{"compound": "film of Ag(111) on IrO2(100)", "method": "r2SCAN+rVV10", "work of separation [J/m²]": 1.68, "work of adhesion (limited to the metal's work of cohesion) [J/m²]": 1.68, "wetting angle [°]": 69, "interfacial distance [Å]": 1.79}
{"compound": "Ca4Sb2S", "space_group": "I-42d", "method": "r2SCAN+rVV10", "V/N [Å³/atom]": 27.9}